First-principles data

At the r2SCAN+rVV10 fit to orders, mean field level, FLi4MnO4 (I-4, no. 82) (transition: Curie) shows a mean-field Curie temperature by the fit to orders of 17 K.
According to r2SCAN+U fit to orders, CoF6K2Pd (P-1, no. 2) (transition: Curie) has a mean-field Curie temperature by the fit to orders of 522 K.
At the r2SCAN+U fit to orders level, monoclinic lanthanum nickel manganite (transition: Curie) shows a mean-field Curie temperature by the fit to orders of 383 K, a Curie-Weiss temperature by the fit to orders of 350 K and a magnon bandwidth by the fit to orders of 169 meV. In experiments on LaMn0.5Ni0.5O3 (alloy, orthorhombic, Pnma), the Curie-Weiss temperature is 300 K.
According to r2SCAN+rVV10 fit to orders, mean field, CrBr3 (chromium(III) bromide) (R-3, no. 148) has a mean-field Curie temperature by the fit to orders of 76 K.
At the r2SCAN+U+rVV10 fit to orders level, MnBr2 (manganese bromide) (C2/m, no. 12) (transition: Curie) shows a mean-field Curie temperature by the fit to orders of 89 K, a Curie-Weiss temperature by the fit to orders of -68 K and a magnon bandwidth by the fit to orders of 14 meV. Experiment gives MnBr2 (P-3m1) a Curie-Weiss temperature of -2 K (fit 70-180 K).
At the r2SCAN+U fit to orders, mean field level, CrFe3O6 (R-3, no. 148) (transition: Curie) shows a mean-field Curie temperature by the fit to orders of 868 K.
According to r2SCAN+U fit to orders, mean field, Ba2MnO6U (Fm-3m, no. 225) has a mean-field Curie temperature by the fit to orders of 56 K.
At the r2SCAN fit to orders, mean field level, Cr2SeS2 (C2/c) (transition: Curie) shows a mean-field Curie temperature by the fit to orders of 347 K.
At the r2SCAN fit to orders level, CrMnRbSe2 (I-4m2, no. 119) (transition: Curie) shows a mean-field Curie temperature by the fit to orders of 1840 K, a Curie-Weiss temperature by the fit to orders of -3088 K and a magnon bandwidth by the fit to orders of 217 meV.
At the r2SCAN+U fit to orders, mean field level, Fe5O8Zn (F-43m, no. 216) (transition: Curie) shows a mean-field Curie temperature by the fit to orders of 288 K.
According to r2SCAN fit to orders, mean field, Cr2MgTe4 (Fd-3m, no. 227) has a mean-field Curie temperature by the fit to orders of 339 K.
According to r2SCAN+U fit to orders, mean field, CrF6KPd (F-43m, no. 216) (transition: Curie) has a mean-field Curie temperature by the fit to orders of 240 K.
According to r2SCAN+U fit to orders, mean field, Ba3Fe2O7 (Cmce) has a mean-field Curie temperature by the fit to orders of 528 K.
According to r2SCAN fit to orders, mean field, Mn3Na2S4 (I-42m, no. 121) (transition: Curie) has a mean-field Curie temperature by the fit to orders of 1415 K.